Calculated properties

Na4Au2BiAs in Amm2 by r2SCAN shifted to the HSE06 gap + SOC -> refractive index at 589 nm (along a) 2.70, refractive index at 589 nm (along b) 3.21, refractive index at 589 nm (along c) 4.59
La-Au-Zn-Ga compound La2Au4Zn3Ga in P-4m2, no. 115 by r²SCAN -> states at the Fermi level per eV per atom of its element (La 5d) 1.30, states at the Fermi level per eV per atom of its element (La 4f) 0.13, states at the Fermi level per eV per atom of its element (Au 5d) 0.074, states at the Fermi level per eV per atom of its element (Zn 3d) 0.010, states at the Fermi level per eV per atom of its element (Ga 4s) 0.036, states at the Fermi level per eV per atom of its element (Ga 4p) 0.55